We ran r²SCAN on Zr4Bi3 (I-43d) (remark: metallic, and in good metals electrons carry most of the heat) and found that its K/μ is 1.87, its vl is 4.18 km s⁻¹, its shear-wave speed cs is 2.33 km s⁻¹, its mean sound velocity vm is 2.60 km s⁻¹, its Debye temp. is 266 K and its lower limit of lattice thermal conductivity is 0.58 W/m-K.
When Sr2AlNbO6 (Fm-3m) (+1.5% biaxial strain in the (001) plane) is calculated with r²SCAN, the mean atomic volume is 12 Å³ per atom.
We ran r²SCAN on YPt2Ge2 (P4/nmm) and found that its EFG tensor eigenvalue Vzz for Y is 1.81 ×10²¹ V/m² and its EFG asymmetry (Y) is 0.00.
We ran r2SCAN+D4 on C16H20B2N2 (P-1) and found that its bulk modulus K is 12 GPa.
We ran r²SCAN on Rb3Lu(AsO4)2 (P-3m1) and found that its mean atomic volume is 17 Å³ per atom.
We ran r2SCAN + spin-orbit coupling on electrons in Te2SO7 (Pmn21) and found that its thermoelectric power at 600 K and a carrier density of 1e+18 cm⁻³ is -742 uV/K, its thermoelectric power at 600 K and a carrier density of 1e+19 cm⁻³ is -544 uV/K, its thermoelectric power at 600 K and a carrier density of 1e+20 cm⁻³ is -346 uV/K and its thermoelectric power at 600 K and a carrier density of 1e+21 cm⁻³ is -155 uV/K.
We ran r2SCAN with HSE06 band edges on V_P in Ca3Ge2P4 (P21/c) (4e (0.0, 0.56, 0.75), under optimal growth conditions for forming this defect) (remark: further charges may be stable) and found that its ΔHf (EF = E_VBM + Eg/2) is 0.97 eV.
We ran r2SCAN+rVV10 on La6IrP2S3 (C2/m) and found that its unscreened free-carrier plasma energy ħω_p is 2.17 eV, its minimum principal-axis bare plasma energy ħω_p,min is 1.46 eV, its lowest plasmon energy ħω_pl is 12.02 eV, its solar absorptance of an opaque sample is 63 %, its T_vis of a 10 nm film is 58 % and its width of the hyperbolic region is 0.00 eV.